formula & space group & method & result \\
\hline
MoRbS$_4$Tl & Cmcm & r2SCAN+rVV10 & main component V$_{zz}$ of the EFG tensor at Rb -0.72 ×10²¹ V/m²; Rb quadrupolar asymmetry parameter η$_Q$ 0.70; Rb quadrupolar coupling constant C$_Q$ (absolute value) 2.31 MHz; highest ν$_{NQR}$(Rb) 1.25 MHz; main component V$_{zz}$ of the EFG tensor at Tl -8.62 ×10²¹ V/m²; Tl quadrupolar asymmetry parameter η$_Q$ 0.35 \\
Ag$_3$Al$_4$AuCa$_2$ & P-4m2 & r²SCAN & main component V$_{zz}$ of the EFG tensor at Ca 0.75 ×10²¹ V/m²; Ca quadrupolar asymmetry parameter η$_Q$ 0.03; Ca quadrupolar coupling constant C$_Q$ (absolute value) 0.742 MHz; highest ν$_{NQR}$(Ca) 0.159 MHz \\
ordered MgSe$_{0.5}$S$_{0.5}$ & R-3m & r²SCAN & main component V$_{zz}$ of the EFG tensor at Mg 0.006 ×10²¹ V/m²; Mg quadrupolar asymmetry parameter η$_Q$ 0.00; Mg quadrupolar coupling constant C$_Q$ (absolute value) 0.027 MHz; highest ν$_{NQR}$(Mg) 0.008 MHz; main component V$_{zz}$ of the EFG tensor at Se 3.03 ×10²¹ V/m²; Se quadrupolar asymmetry parameter η$_Q$ 0.00 \\
C$_5$H$_{12}$ClN & P2$_1$/c & r2SCAN+rVV10 & main component V$_{zz}$ of the EFG tensor at N -2.56 ×10²¹ V/m²; N quadrupolar asymmetry parameter η$_Q$ 0.35; N quadrupolar coupling constant C$_Q$ (absolute value) 1.27 MHz; highest ν$_{NQR}$(N) 1.06 MHz; main component V$_{zz}$ of the EFG tensor at Cl 4.18 ×10²¹ V/m²; Cl quadrupolar asymmetry parameter η$_Q$ 0.17 \\
In$_2$MnO$_8$Os & Cmmm & r2SCAN+U & main component V$_{zz}$ of the EFG tensor at In 6.83 ×10²¹ V/m²; In quadrupolar asymmetry parameter η$_Q$ 0.65 \\
YFeO3 & P63cm & r2SCAN+U & main component V$_{zz}$ of the EFG tensor at Fe -11.6 ×10²¹ V/m²; Fe quadrupolar asymmetry parameter η$_Q$ 0.18 \\
NaTl2Sc3F12 & No. 166 & r²SCAN & main component V$_{zz}$ of the EFG tensor at Sc -3.24 ×10²¹ V/m²; Sc quadrupolar asymmetry parameter η$_Q$ 0.11; Sc quadrupolar coupling constant C$_Q$ (absolute value) 17.2 MHz; highest ν$_{NQR}$(Sc) 3.68 MHz \\
ordered SnTe$_{0.25}$S$_{0.75}$ & Pmn2$_1$ & r2SCAN+rVV10 & main component V$_{zz}$ of the EFG tensor at Te -5.47 ×10²¹ V/m²; Te quadrupolar asymmetry parameter η$_Q$ 0.22 \\
ScHfGe2 & Amm2 & r²SCAN & main component V$_{zz}$ of the EFG tensor at Sc -0.27 ×10²¹ V/m²; Sc quadrupolar asymmetry parameter η$_Q$ 0.03; Sc quadrupolar coupling constant C$_Q$ (absolute value) 1.46 MHz; highest ν$_{NQR}$(Sc) 0.313 MHz; main component V$_{zz}$ of the EFG tensor at Hf 1.45 ×10²¹ V/m²; Hf quadrupolar asymmetry parameter η$_Q$ 0.46 \\
GdO$_{13}$Pb$_4$Sb$_3$ & R3m & r²SCAN & main component V$_{zz}$ of the EFG tensor at Gd 12.1 ×10²¹ V/m²; Gd quadrupolar asymmetry parameter η$_Q$ 0.00; Gd quadrupolar coupling constant C$_Q$ (absolute value) 371 MHz; highest ν$_{NQR}$(Gd) 185 MHz; main component V$_{zz}$ of the EFG tensor at Sb -12.4 ×10²¹ V/m²; Sb quadrupolar asymmetry parameter η$_Q$ 0.04 \\
BP$_2$Ru$_2$Sr$_2$ & C2/m & r²SCAN & main component V$_{zz}$ of the EFG tensor at P 2.95 ×10²¹ V/m²; P quadrupolar asymmetry parameter η$_Q$ 0.18 \\
Tl3TmBi2Se6 & C2/m & r2SCAN+rVV10 & main component V$_{zz}$ of the EFG tensor at Bi -3.02 ×10²¹ V/m²; Bi quadrupolar asymmetry parameter η$_Q$ 0.08; Bi quadrupolar coupling constant C$_Q$ (absolute value) 30.8 MHz; highest ν$_{NQR}$(Bi) 5.13 MHz \\
BaPt4Si4 & I4/m & r²SCAN & main component V$_{zz}$ of the EFG tensor at Ba 12.4 ×10²¹ V/m²; Ba quadrupolar asymmetry parameter η$_Q$ 0.00; Ba quadrupolar coupling constant C$_Q$ (absolute value) 71.0 MHz; highest ν$_{NQR}$(Ba) 35.5 MHz; main component V$_{zz}$ of the EFG tensor at Si 3.02 ×10²¹ V/m²; Si quadrupolar asymmetry parameter η$_Q$ 0.07 \\
C$_2$WY$_2$ & P4$_2$/mnm & r²SCAN & main component V$_{zz}$ of the EFG tensor at Y -13.2 ×10²¹ V/m²; Y quadrupolar asymmetry parameter η$_Q$ 0.00; main component V$_{zz}$ of the EFG tensor at W -23.2 ×10²¹ V/m²; W quadrupolar asymmetry parameter η$_Q$ 0.08 \\
TlPdGaF6 & P312 & r²SCAN & main component V$_{zz}$ of the EFG tensor at Tl -6.47 ×10²¹ V/m²; Tl quadrupolar asymmetry parameter η$_Q$ 0.00; main component V$_{zz}$ of the EFG tensor at Ga 0.84 ×10²¹ V/m²; Ga quadrupolar asymmetry parameter η$_Q$ 0.00; Ga quadrupolar coupling constant C$_Q$ (absolute value) 3.48 MHz; highest ν$_{NQR}$(Ga) 1.74 MHz \\
FeRh6Ir5 & Immm & r²SCAN & main component V$_{zz}$ of the EFG tensor at Fe 1.04 ×10²¹ V/m²; Fe quadrupolar asymmetry parameter η$_Q$ 0.20 \\